First-principles data

In$_2$LaPd$_4$ (I4/mmm)
functional: phonons alone in r²SCAN, at 300 K
electron λ$_{mfp}$ (300 K, r2SCAN, any SOC correction applied): 9.1 nm
phonon contribution to the electrical resistivity at 300 K at the r2SCAN level, with any spin-orbit coupling (SOC) correction included: 15.66 μΩ cm

CaO$_6$RhSr$_2$ (P2$_1$/c), evaluated at temperature T = 300 K
functional: DFT-r2SCAN
frequency at 50% cumulative lattice thermal conductivity for 100 nm grains: 65 cm^-1
frequency at 90% cumulative lattice thermal conductivity for 100 nm grains: 227 cm^-1

GaInO$_3$ (R-3), Mg incorporated on the In sublattice (Mg$_\text{In}$), in the growth limit that most favours this defect
functional: r²SCAN with HSE06 band edges
formation energy with the Fermi level at midgap: 1.26 eV

NaP$_2$S$_6$Sc (Fdd2)
functional: DFT-r2SCAN
average partial charge on sodium by Bader partitioning: 0.88 e
average partial charge on scandium by Bader partitioning: 1.88 e
average partial charge on phosphorus by Bader partitioning: 1.33 e
average partial charge on sulfur by Bader partitioning: -0.90 e

Cs2Ag2SrI6 (C2/m)
functional: r²SCAN+rVV10
energy above hull (E$_{hull}$): 64 meV per atom
cohesive energy: 2.92 eV/atom
density: 4.45 g/cc
formation energy with SOC: -1.220 eV/atom

spinel germanium nitride (111), terminated by half a layer of Ge, with Ge and 4 N beneath, from the bulk band edges
functional: DFT-HSE06
E$_{vac}$ − E$_{VBM}$: 6.49 eV

As$_2$PbZn$_2$ (P-3m1)
functional: DFT-r2SCAN
minimum zinc–arsenic bond distance d$_{min}$: 2.54 Å
minimum lead–arsenic bond distance d$_{min}$: 3.11 Å

FrHI$_4$ (P-1)
functional: r²SCAN+rVV10
average volume per atom: 41.0 A^3/atom

Bi$_2$Ni$_3$S$_2$ (C2/m)
functional: DFT-r2SCAN
3p orbital population per S atom (occupied states): 4.6
S 3p-band center vs. E$_F$ (occupied states): -4.59 eV

BNiRh (Fdd2)
functional: DFT-r2SCAN
electronic density of states at the Fermi level N(E$_F$): 0.51 per eV per atom

AuBa$_6$Hf$_2$O$_{18}$ScTi$_2$ (P3m1)
functional: DFT-r2SCAN
average volume per atom: 14.2 A^3/atom

MgCd2Te3 (Cc), Li on Cd's site, site 4a at 0.0 0.42 0.0, in the growth that favours it most
functional: r²SCAN+rVV10 with HSE06 band edges
formation energy E$_f$ of the defect with charge +1 for a Fermi level at the top of the valence band: 1.27 eV
formation energy E$_f$ of the defect with charge 0 for a Fermi level at the top of the valence band: 1.20 eV
formation energy E$_f$ of the defect with charge -1 for a Fermi level at the top of the valence band: 1.30 eV